[DFT (PBEsol)] PbSnHfNbO₆ (No. 216): conventional cell volume = 537.9 Å³, number of atoms in the cell = 40
[r2SCAN meta-GGA] PrFeCo₄ (No. 187): unit cell volume (Z = 1) = 88.14 Å³, volume per atom = 14.69 Å³
[r²SCAN+rVV10] AgBi2Te4 (C2/m): unit cell volume (28 atoms) = 882.6 Å³
[DFT (PBE)] ErCuNiSi₂ (No. 119): unit-cell volume (10 atoms) = 154.0 Å³
[PET-OMAD-S (machine-learned potential)] SrAg₂GaIn (No. 44) (remark: doubtful: it relaxed to a cell whose proportions differ from the given one's by over 8%): volume of the unit cell = 227.2 Å³, number of atoms in the cell = 10
[HSE06 hybrid DFT] Ti₄GaN₂S (No. 187): volume of the unit cell = 98.92 Å³, number of formula units Z = 1, volume per atom = 12.37 Å³
[r2SCAN meta-GGA] C14 NbCo₂: volume of the unit cell (12 atoms) = 157.1 Å³
[DFT-LDA] NaCl-type potassium fluoride: volume of the conventional unit cell (Z = 4) = 137.5 Å³
[MACE-MPA-0 (machine-learned potential)] Ga₃Ge₂ (No. 127): volume of the conventional unit cell (10 atoms) = 196.8 Å³, volume per atom = 19.68 Å³
[r2SCAN meta-GGA] Y3Ni2RhAs3 (Cmcm): volume of the unit cell = 671.8 Å³, number of atoms in the cell = 36, volume per atom = 18.66 Å³
[DFT (PBEsol)] Zn₂Sn₂BiAsSb₂ (No. 1): unit cell volume = 241.1 Å³, number of atoms in the cell = 8
[r²SCAN+U] Cu20O8(AsO4)7(SeO4) (P1): unit cell volume = 791.5 Å³, number of atoms in the cell = 68, volume per atom = 11.64 Å³